Calculated properties

compound; space group; system; theory; remark; ρλ along the c-axis [10⁻¹⁶ Ω m²]
Sr2MgCu; P4mm; on the lattice of Sr2MgAg; DFT (r2SCAN); -; 17.23
BaRh₂Sb; No. 166; -; DFT (r2SCAN); doubtful; 77.19
SrPtAs; P63/mmc; -; DFT (r2SCAN); -; 94.74